Crystal	Symmetry	Case	Method	Result
GaZr4C2	Cmcm	-	DFT (r2SCAN)	resistivity at 300 K of a square wire 8 nm wide in r2SCAN, with any correction for spin-orbit coupling 33.2 μΩ cm; Drude lifetime of the electrons at 300 K in r2SCAN, with any correction for spin-orbit coupling 11.2 fs; phonon-limited resistivity at 77 K by Ziman's formula in r2SCAN, with any correction for spin-orbit coupling 4.31 μΩ cm; plasma energy in r2SCAN, with any correction for spin-orbit coupling 3.40 eV; rise of the phonon-limited resistivity with temperature at 300 K in r2SCAN, with any correction for spin-orbit coupling 0.410 % per K; ratio of the highest to the lowest resistivity by direction in r2SCAN, with any correction for spin-orbit coupling 2.73
In5CdS8	F-43m	-	DFT (r2SCAN)	resistivity at 300 K of a square wire 8 nm wide in r2SCAN, with any correction for spin-orbit coupling 192.9 μΩ cm; Drude lifetime of the electrons at 300 K 4.36 fs; phonon-limited resistivity at 77 K by Ziman's formula in r2SCAN, with any correction for spin-orbit coupling 27.52 μΩ cm; plasma energy in r2SCAN 2.70 eV; rise of the phonon-limited resistivity with temperature at 300 K in r2SCAN, with any correction for spin-orbit coupling 0.357 % per K; ratio of the highest to the lowest resistivity by direction in r2SCAN, with any correction for spin-orbit coupling 1.00
La2Mg2Al15	R-3m	-	DFT (r2SCAN)	resistivity at 300 K of a square wire 8 nm wide in r2SCAN, with any correction for spin-orbit coupling 27.3 μΩ cm; Drude lifetime of the electrons at 300 K in r2SCAN, with any correction for spin-orbit coupling 8.4 fs; phonon-limited resistivity at 77 K by Ziman's formula in r2SCAN, with any correction for spin-orbit coupling 3.25 μΩ cm; plasma energy in r2SCAN, with any correction for spin-orbit coupling 4.98 eV; rise of the phonon-limited resistivity with temperature at 300 K in r2SCAN, with any correction for spin-orbit coupling 0.377 % per K; ratio of the highest to the lowest resistivity by direction in r2SCAN, with any correction for spin-orbit coupling 1.69
ScLiSi2	Pnma	spin-orbit: if heavy	DFT (r2SCAN)	resistivity at 300 K of a square wire 8 nm wide in r2SCAN, with any correction for spin-orbit coupling 43.7 μΩ cm
CaNbO3	Pnma	-	DFT (r2SCAN)	resistivity at 300 K of a square wire 8 nm wide in r2SCAN, with any correction for spin-orbit coupling 35.8 μΩ cm; Drude lifetime of the electrons at 300 K in r2SCAN, with any correction for spin-orbit coupling 12.8 fs; phonon-limited resistivity at 77 K by Ziman's formula in r2SCAN, with any correction for spin-orbit coupling 1.53 μΩ cm; plasma energy in r2SCAN, with any correction for spin-orbit coupling 4.06 eV; rise of the phonon-limited resistivity with temperature at 300 K in r2SCAN, with any correction for spin-orbit coupling 0.464 % per K; ratio of the highest to the lowest resistivity by direction in r2SCAN, with any correction for spin-orbit coupling 1.24